HgInS (C2/m) was studied in r2SCAN+rVV10, where its average volume per atom equals 27.7 Å^3/atom.